I41/a SrWO4(101) on Fm-3m HfO2(110) / r2SCAN+rVV10 with HSE06 band edges / VBO (film relative to the substrate) -1.17 eV / CBO (film relative to the substrate) -0.66 eV
FeSnF4 in C2/c / DFT-HSE06 / largest magnitude of the magnetisation integrated over one Fe-centred atomic sphere 3.44 μ_B
Cs4RbAuO2S in P4/mmm / SevenNet-0 (machine-learned potential) / elastic stiffness coefficient c44 6.54 GPa / polycrystalline Poisson's ratio ν (Hill average) 0.302 / polycrystalline longitudinal elastic wave velocity vl 2.660 km/s / transverse acoustic velocity vT in polycrystalline form 1.416 km/s / elastic-constant Debye temperature TD 141.2 K
ordered Hf₂CoAs₀.₇₅P₀.₂₅ in Cm / DFT-r2SCAN / calculated E_gap 0.00 eV